Computed values

Zn₂GeSiP₄ [I4̄, #82], point defect B_Si, 1-in-4 replacement by SCAN (remark: doubtful: it includes the strain energy of another functional's geometry) => substitution energy 1.35 eV
Cu₂AgPS₄ [Pmn2₁, #31], point defect Cd_Ag, 1-in-4 replacement by HSE (remark: doubtful: it includes the strain energy of another functional's geometry) => substitution energy 0.93 eV
Ca5Ir3O12 [P-62m], Pb substituting for Ir, 1 in 6 by GGA-PBEsol => substitution energy 0.24 eV
Ti2WRu6Al3 [P-3m1], Ag substituting for Ti, 1 in 6 by GGA-PBEsol => substitution energy 3.25 eV
titanium hafnium niobium oxide TiHf₂NbO₈ [Pmm2, #25], point defect Er_Hf (site 2 of 2), 1-in-4 replacement by r²SCAN (remark: doubtful: it includes the strain energy of another functional's geometry) => substitution energy -0.63 eV
Co₂CaSiGe [I4mm, #107], point defect As_Si, 1-in-5 replacement by MACE-MPA-0 (machine-learned potential) => substitution energy -0.12 eV
yttrium scandium indium selenide Y₂ScIn₃Se₆ [C2/m, #12], point defect Ca_Y, 1-in-6 replacement by MACE-MPA-0 (machine-learned potential) => substitution energy 0.62 eV
famatinite-type Cu₃AsSe₄, point defect Cd_As, 1-in-4 replacement by AM05 (remark: doubtful: it includes the strain energy of another functional's geometry) => substitution energy -0.52 eV